HSE06 run on monoclinic HfO2 (P21/c), vacancy of O next to interstitial H finished: (-2/-1) defect level above the top of the valence band = 5.43 eV, (-2/-1) defect level below the bottom of the conduction band = 0.25 eV
r2SCAN+rVV10 run on C₈H₁₃F₂N₃O₃S (P2₁) finished: m_h* along a = 2.2 m₀, hole effective mass along the b axis = 22 m₀, hole effective mass perpendicular to the ab plane = 45 m₀
r²SCAN run on In₄SnO₈ (C2/m) finished: bulk modulus B_0 = 89 GPa
PET-OMAD-S (machine-learned potential) run on W₄Ru (I4/m) finished: formation enthalpy = 0.11 eV atom⁻¹